DFT results

At the a learned potential, harmonic, on a structure that the potential relaxed and DFT didn't level, Na3Li2Cu3Ti4O12 (P-62m) shows an upper edge divided by lower edge of the lowest-frequency gap in the phonon spectrum computed with a machine-learning force field (1 without a gap) of 1, a vibrational zero-point energy calculated with a machine learning force field of 65.7 meV atom⁻¹ and a S_vib (298 K, MLIP) of 463 J/(mol K).